Crystal, Space group, Case, Functional, Average of the 5 shortest interatomic distances from the doping site [Å], Change in cell volume per atom [%]
Ca2Ag4ZnAl3, P-4m2, "Li substituting for Ag (site 3 of 3), 1 in 16", r²SCAN, 2.605, 0.324